HSE06 run on Ni2CuAl (Pmmm) finished: D(E) averaged from about 0.2 eV below to about 0.2 eV above E_F = 0.229 states/eV per atom, mean Fermi velocity ⟨v_F⟩ = 7.958 10⁵ m/s
r²SCAN run on SrScPt2Zn (I-4m2, tetragonal) finished: orbital-resolved DOS at E_F for Sr 4d (eV⁻¹ per Sr atom) = 0.35, orbital-resolved DOS at E_F for Sc 3d (eV⁻¹ per Sc atom) = 0.69, orbital-resolved DOS at E_F for Pt 5d (eV⁻¹ per Pt atom) = 0.12, orbital-resolved DOS at E_F for Zn 3d (eV⁻¹ per Zn atom) = 0.009
PBE0 run on alpha-aluminum oxide, Ga_Al-Zn_Al complex finished: binding energy for Ga_Al (q = 0) + Zn_Al (q = +1) ⇌ (Ga_Al-Zn_Al) (q = +1) (energy cost of separating the pair) = 0.06 eV, binding energy for Ga_Al (q = 0) + Zn_Al (q = 0) ⇌ (Ga_Al-Zn_Al) (q = 0) (energy cost of separating the pair) = 0.02 eV, binding energy for Ga_Al (q = 0) + Zn_Al (q = -1) ⇌ (Ga_Al-Zn_Al) (q = -1) (energy cost of separating the pair) = 0.01 eV
r²SCAN+rVV10 run on K2MnTiS4 (Fddd, orthorhombic) finished: per-atom electron population of the occupied K(3p) states = 6.0, DOS-weighted average of E − E_VBM over occupied K 3p states = -13.93 eV, per-atom electron population of the occupied Mn(3d) states = 5.3, DOS-weighted average of E − E_VBM over occupied Mn 3d states = -2.77 eV, per-atom electron population of the occupied Ti(3d) states = 2.7, per-atom electron population of the occupied S(3p) states = 4.9
r²SCAN+rVV10 run on TlSe-type InGaSe2 (I4/mcm) finished: ε_2 at 3 eV excluding the intraband (Drude) term = 12, ε_2 at 5 eV excluding the intraband (Drude) term = 11
r²SCAN run on Y2Ni4PdAs3 (P-4m2) finished: nearest-neighbour Ni–As distance = 2.26 Å, nearest-neighbour Ni–Pd distance = 2.42 Å, nearest-neighbour Y–Ni distance = 3.06 Å
r²SCAN run on Li3NpV2Se6 (P-1, triclinic) finished: saturation magnetisation μ_0M_s = 0.38 T
r²SCAN+U and HSE06 run on Mg2FeRuO6 (R3, rhombohedral) (remark: signs depend on the cell's orientation) finished: piezoelectric matrix element e11 (stress-charge form) = -0.15 C/m², piezoelectric matrix element e14 (stress-charge form) = -0.02 C/m², piezoelectric matrix element e15 (stress-charge form) = 1.09 C/m², piezoelectric matrix element e22 (stress-charge form) = 0.43 C/m², piezoelectric matrix element e31 (stress-charge form) = 0.23 C/m², piezoelectric matrix element e33 (stress-charge form) = 1.23 C/m²
r²SCAN+rVV10 run on Sb2SeBr (R-3m, rhombohedral) finished: energy spacing of the two uppermost valence bands = 0.00 eV
HSE06 run on SnPSe3 (P21/c, monoclinic), point defect Si_Sn, substituted fraction x = 1/8 finished: substitution energy E_sub = 1.3 eV
HSE06 run on CaPtZn3(110) slab (Cmcm, orthorhombic), 20.5 Å thick film finished: D(E) averaged from about 0.2 eV below to about 0.2 eV above E_F = 0.317 states/eV per atom
r²SCAN+rVV10 run on ScGe3Te6 (P21/m, monoclinic) finished: total DOS at the Fermi energy calculated with SOC = 0.16 per eV per atom